Computed values

- Au2 In1 Pd1 (#123): r2SCAN (remark: without LO-TO splitting) highest-frequency Γ mode without LO–TO splitting 157 cm⁻¹
- YBi(BO3)2 (R-3): r2SCAN shifted to the HSE06 gap refractive index perpendicular to the c axis at 589 nm 1.99, RI at 589 nm (along c) 1.92
- Bi1 Nb1 Se1 (#12): r2SCAN incompressibility 63 GPa
- Ag1 As1 In2 S2 (#119), Sn replacing In: r2SCAN+rVV10 with HSE06 band edges donor level (0/+) above E_v 0.79 eV, donor level (0/+) below E_c 0.01 eV
- Cd1 In4 S1 Sb4 (#160): PET-OMAD-S (machine-learned potential) wavenumber of the lowest-lying optical phonon at the Brillouin zone centre (negative if imaginary) 24.28 cm⁻¹, lattice thermal conductivity (κ_xx + κ_yy + κ_zz)/3 at room temperature 3.804 W/m-K, 300 K lattice thermal conductivity (LTC) transverse to the c axis 3.914 W/m-K, average κ_L at room temperature (isotopically pure) 3.818 W/m-K
- Ca1 La2 Ni9 (#160): r2SCAN Ca 3d PDOS at E_F (states/eV/Ca atom) 0.15, La 5d PDOS at E_F (states/eV/La atom) 0.37, La 4f PDOS at E_F (states/eV/La atom) 0.043, Ni 3d PDOS at E_F (states/eV/Ni atom) 0.61
- O1 Sn1 (#29), +3% uniaxial strain along [100]: SCAN+rVV10 calculated direct gap E_g,dir 2.102 eV [experiment: unstrained O1 Sn1 (P4/nmm): smallest direct gap 2.27 eV]
- Sb3 Se2 Te2 (#12): r2SCAN+rVV10 per-atom electron population of the occupied Sb(5s) states 1.9, mean energy of the filled antimony 5s states measured from the Fermi level -9.36 eV, per-atom electron population of the occupied Sb(5p) states 2.7, per-atom electron population of the occupied Te(5s) states 1.9, mean energy of the filled tellurium 5s states measured from the Fermi level -11.85 eV, per-atom electron population of the occupied Te(5p) states 4.2
- Ac1 La1 Na2 Te4 (#10): r2SCAN+rVV10 energy above the convex hull 3 meV/atom, atomisation energy per atom 4.19 eV per atom, density ρ 5.43 g/cm³, ΔE_f with SOC -1.639 eV per atom
- Mn8 Nb1 Zr3 (#8): r2SCAN Zr 4d PDOS at E_F (states/eV/Zr atom) 0.79, Nb 4d PDOS at E_F (states/eV/Nb atom) 0.95, Mn 3d PDOS at E_F (states/eV/Mn atom) 0.50
- Ge5 Sn1 (#4): optB88-vdW (remark: doubtful: it includes the strain energy of another functional's geometry) formation enthalpy 0.15 eV per atom
- N2 O11 Sr2 Ti6 (#8), valence-band holes: HSE06 + SOC (remark: The holes are so heavy that they may hop rather than move in bands, which the calculation assumes) thermopower S with 1e+18 carriers/cm³ at 600 K 748 μV/K, thermopower S with 1e+19 carriers/cm³ at 600 K 549 μV/K, thermopower S with 1e+20 carriers/cm³ at 600 K 351 μV/K, thermopower S with 1e+21 carriers/cm³ at 600 K 149 μV/K